Calculated properties

Task: estimate the r2SCAN+D3(BJ) result for ZrPtS2Se2 in No. 156.
Answer: conventional cell volume (Z = 1) 132.1 Å³ and volume per atom 22.01 Å³

Q: What does DFT (PBEsol) give for ScNi2Si2 in I4/mmm?
A: The conventional cell volume (Z = 2) is 135.7 Å³.

Q: What does HSE06 hybrid DFT give for ordered Cs1.5Na1.5Sb in No. 156?
A: The conventional cell volume is 354.6 Å³ and the number of atoms in the cell is 8.

Q: What does DFT (PBEsol) give for ThCrSe3 in No. 63?
A: The conventional cell volume is 432.0 Å³ and the number of formula units Z is 4.